Simulation summary

* CaPbTi2O6 [Imm2, orthorhombic]: SevenNet-0 (machine-learned potential) unit-cell volume (20 atoms) 242.2 Å³
* BaPtAuBiSb [P2_1/m, monoclinic]: r2SCAN unit-cell volume (Z = 2) 264.5 Å³
* Pb2GeSn [P3m1, trigonal]: PBEsol unit-cell volume 130.0 Å³, number of formula units Z 1
* CuPt-ordered InGaAs2 [R3m, rhombohedral]: PBE unit-cell volume (hexagonal axes) 319.9 Å³, number of atoms in the cell 12
* Zr3Ti2VPd2 [C2, monoclinic]: PBEsol unit-cell volume 276.7 Å³, number of atoms in the cell 16
* Ag2CrF6 [P4_2/mnm, tetragonal]: r2SCAN+U unit-cell volume 252.9 Å³, number of formula units Z 2, volume per atom 14.05 Å³
* Pt3Sn [P6_3/mmc, hexagonal]: optPBE-vdW unit-cell volume 136.3 Å³, number of atoms in the cell 8
* Heusler Ru2MnGe: LDA unit-cell volume (Z = 4) 203.4 Å³
* K2NaRhF6 [Cc, monoclinic]: r2SCAN unit-cell volume 624.0 Å³, number of formula units Z 4
* BaTi(AsO4)2 [C2/m, monoclinic]: r2SCAN unit-cell volume (24 atoms) 355.4 Å³
* SnSF2 [P4/mmm, tetragonal]: AM05 unit-cell volume (4 atoms) 90.36 Å³, volume per atom 22.59 Å³
* W3MoO12 [P4/mmm]: PBE unit-cell volume 221.9 Å³, number of formula units Z 1
* LiMgPt2 [I4/mmm, tetragonal]: r2SCAN unit-cell volume (Z = 2) 115.8 Å³
* HfTi2N3 [P21/m]: PBE unit-cell volume (Z = 2) 124.4 Å³
* PbIn2Te4 [I422]: r2SCAN unit-cell volume 493.4 Å³, number of formula units Z 2
* δ-tantalum mononitride: LDA unit-cell volume (8 atoms) 82.80 Å³
* iron diselenide [Cmce, orthorhombic]: r2SCAN+rVV10 unit-cell volume 238.0 Å³, number of formula units Z 4, volume per atom 19.83 Å³
* PBr2 [P-1, triclinic]: rev-vdW-DF2 unit-cell volume 184.0 Å³, number of atoms in the cell 6
* hafnium monoboride [Cmcm, orthorhombic]: HSE06 unit-cell volume (Z = 4) 103.5 Å³
* La4PtSe3 [Cmmm]: r2SCAN+rVV10 unit-cell volume 452.8 Å³, number of atoms in the cell 16
* Cu2CdSnSe2Te2 [Fmm2]: HSE06 unit-cell volume 883.6 Å³, number of atoms in the cell 32, volume per atom 27.61 Å³
* AgTaTeO6 [Imma]: r2SCAN unit-cell volume 542.9 Å³, number of atoms in the cell 36
* Sc2Y2GaAs5 [R-3m, rhombohedral]: PET-OMAD-S (machine-learned potential) unit-cell volume (hexagonal axes, Z = 3) 638.8 Å³
* zincblende magnesium selenide [F-43m, cubic]: PBE unit-cell volume (Z = 4) 215.1 Å³
* CsHgS [Cmmm]: r2SCAN unit-cell volume (12 atoms) 532.9 Å³
* Zr3Be5Zn [P-62m, hexagonal]: PBEsol unit-cell volume (9 atoms) 125.0 Å³
* CdAlSbS [R3m]: LDA unit-cell volume (hexagonal axes, 12 atoms) 310.5 Å³
* HfZn5 [F-43m]: r2SCAN unit-cell volume (Z = 4) 371.0 Å³
* MoZn3 [Pm-3m, cubic]: r2SCAN unit-cell volume (Z = 1) 55.96 Å³
* Ti3TaAl2N2 [P3m1, trigonal]: OFR2 unit-cell volume 105.1 Å³, number of formula units Z 1, volume per atom 13.13 Å³
* Ti3NbZn2 [P4/mmm, tetragonal]: r2SCAN unit-cell volume (6 atoms) 96.55 Å³, volume per atom 16.09 Å³
* CaMnBi2 [P4/nmm]: MACE-MPA-0 (machine-learned potential) (remark: not the ground state) unit-cell volume (Z = 2) 224.7 Å³